Calculated properties

We ran DFT-PBEsol on the Ag_Rh defect in tetragonal RuRhGa₂ (P4/mmm, tetragonal) (1 in 8) and found that its substitution energy is 1.36 eV.
When Rh substituting for Co in V3Co (Pm-3n) (1 in 8) is calculated with PET-OMat-S (machine-learned potential), the substitution energy is -0.46 eV.
When Pb substituting for Ag in MgAg2SnS4 (P-42m) (1 in 8) is calculated with optB88-vdW (remark: doubtful: it includes the strain energy of another functional's geometry), the substitution energy is 0.24 eV.
When the In_Au defect in tetragonal Zr₂AuAg (I4/mmm, tetragonal) (1 in 8) is calculated with DFT (LDA) (remark: doubtful: it includes the strain energy of another functional's geometry), the substitution energy is 0.37 eV.
We ran hybrid DFT (HSE06) on the In_Ti defect in NiAs-type titanium monosulfide (1 in 18) and found that its substitution energy is 4.39 eV.
We ran hybrid DFT (HSE06) on Bi substituting for Pb in Ti6Pb2O (P-3m1) (1 in 6) and found that its substitution energy is -0.07 eV.
When Sr substituting for Ca (14-fold site) in Ca5As3 (P63/mcm) (1 in 20) is calculated with GAM (remark: doubtful: it includes the strain energy of another functional's geometry), the substitution energy is 0.17 eV.